Simulation summary

[DFT-HSE06] GaSbS (Pnma) (remark: with a line 91% as strong at 259 cm⁻¹): frequency ω of the mode with the highest IR intensity at the HSE06 level = 325 cm-1